Calculated properties

According to MACE-MPA-0 (machine-learned potential), Si2CN4 [Aea2] has a unit cell volume (Z = 4) of 381.8 Å³.
According to r2SCAN, TiGa [I4_1/amd, tetragonal] has a unit cell volume (Z = 8) of 261.0 Å³.
At the WC level, KAlS2 [R-3m, rhombohedral] shows a unit cell volume (hexagonal axes) of 245.4 Å³ and a number of formula units Z of 3.
According to r²SCAN+rVV10, ScCo2Ag [P4/mmm, tetragonal] has a unit cell volume of 57.43 Å³ and a number of atoms in the cell of 4.